First-principles data

Q: What does HSE03 give for TaTe₃ (P2₁/m)?
A: The calculated E_gap is 0.0 eV.

Q: What does r²SCAN give for MgGa (I4₁/a)?
A: The Mg-site V_zz is -0.62 ×10²¹ V/m², the η_Q(Mg) is 0.49, the absolute value of the nuclear quadrupole coupling constant of magnesium is 3.00 MHz, the highest nuclear quadrupole resonance frequency of magnesium is 0.862 MHz, the Ga-site V_zz is -3.69 ×10²¹ V/m² and the η_Q(Ga) is 0.95.

Q: What does r²SCAN give for NbMoInC (P3̄m1)?
A: The E_f is -0.3 eV per atom.

Q: What does r²SCAN give for ordered SrSn₀.₅Ge₀.₅ (Amm2)?
A: The absorptive part of the interband relative permittivity at 0.5 eV is 8.7, the absorptive part of the interband relative permittivity at 0.75 eV is 11, the absorptive part of the interband relative permittivity at 1 eV is 5.6, the absorptive part of the interband relative permittivity at 1.25 eV is 3.5, the absorptive part of the interband relative permittivity at 1.5 eV is 4.9 and the absorptive part of the interband relative permittivity at 2 eV is 13.

Q: What does HSE12 give for Mg3Hg2Se5 (R3m)?
A: The calculated direct band gap is 1.603 eV.

Task: estimate the MS-PBEl result for ZrMoSi₂ (P2₁/m).
Answer: average DOS within approximately ±0.2 eV of the Fermi level 0.382 states/eV per atom

Q: What does r²SCAN give for FePt₄Zn₃ (Pmma)?
A: The Fe-site V_zz is -2.03 ×10²¹ V/m² and the η_Q(Fe) is 0.38.

Task: estimate the r²SCAN+U result for ZnScMo₃O₈ (Cc).
Answer: Zn-site V_zz -0.75 ×10²¹ V/m², η_Q(Zn) 0.81, absolute value of the nuclear quadrupole coupling constant of zinc 2.21 MHz, highest nuclear quadrupole resonance frequency of zinc 0.603 MHz, Sc-site V_zz -1.26 ×10²¹ V/m² and η_Q(Sc) 0.94